Ca2Mg2ThGe3O12 in I-42d by r2SCAN meta-GGA -> unit-cell volume 1934 Å³, number of atoms in the cell 160
L12 FePd3 by MEAM (force field) -> cell volume V 56.92 Å³, number of formula units Z 1
BaMg2PNO8 in P3 by rSCAN -> cell volume (13 atoms) 184.5 Å³
SrAgTeF in P4/nmm by HSE06 hybrid DFT -> volume of the unit cell (Z = 2) 183.5 Å³, volume per atom 22.94 Å³
In3AlGa2N6 in Cm by GFN1-xTB (tight binding) -> unit cell volume 356.0 Å³, number of atoms in the cell 24, volume per atom 14.83 Å³
Ca4Ni4Cd in C2/m by HISS -> volume of the unit cell 383.4 Å³, number of formula units Z 2, volume per atom 21.30 Å³
TaSbO4 in P-1 by r2SCAN meta-GGA -> volume of the conventional unit cell 332.6 Å³, number of atoms in the cell 24, volume per atom 13.86 Å³
MgZn2F6 in P-31m by rev-vdW-DF2 -> volume of the unit cell (9 atoms) 104.4 Å³